First-principles data

Task: estimate the r2SCAN result for YCo4Ga intermetallic (space group F-43m).
Answer: 400–700 nm absorption cross section per volume of a sphere in water in the small-particle limit 15 μm²/μm³ and 700–1350 nm absorption cross section per volume of a sphere in water in the small-particle limit 5.5 μm²/μm³

Q: What does r2SCAN give for hafnium titanium iron antimonide (Hf3Ti4Fe16Sb) (space group P-43m)?
A: The D_calc is 8.69 g/cm³, the energy above the convex hull of competing phases is 9 meV atom⁻¹, the cohesive energy is 5.01 eV atom⁻¹ and the density of states at the Fermi level is 0.49 per eV per atom.